formula  symmetry  system  functional  remark  result
cubic Ta<sub>6</sub>FeAl  Pm-3, cubic  -  r²SCAN  -  5d orbital population per Ta atom (occupied states) 4.1; barycentre of the filled part of the Ta 5d band referenced to the Fermi energy -2.12 eV; 3d orbital population per Fe atom (occupied states) 6.7; barycentre of the filled part of the Fe 3d band referenced to the Fermi energy -2.28 eV; 3p orbital population per Al atom (occupied states) 2.4; barycentre of the filled part of the Al 3p band referenced to the Fermi energy -3.12 eV
rhombohedral Mg<sub>3</sub>Rh<sub>4</sub>Ga  R-3m, rhombohedral  -  r²SCAN  -  ε<sub>2</sub>^inter(3 eV) 9.9; ε<sub>2</sub>^inter(5 eV) 6.8
orthorhombic perovskite yttrium cobaltite  -  point defect O<sub>i</sub>, in equilibrium with the phases into which the crystal would decompose  r²SCAN with HSE06 band edges  further charges may be stable  defect formation energy E^f for a mid-gap Fermi level 3.53 eV
monoclinic V<sub>3</sub>Ni<sub>4</sub>As<sub>4</sub>  Pm, monoclinic  -  r²SCAN  -  theoretical bandgap energy 0.00 eV